Computed values

Calculations on Tl in Cu at 300 °C and −0.5 GPa with PBEsol (remark: positive pressure is hydrostatic tension) yield a solute's relaxation volume of 11.5 Å³ and an attempt frequency of 2.31 THz.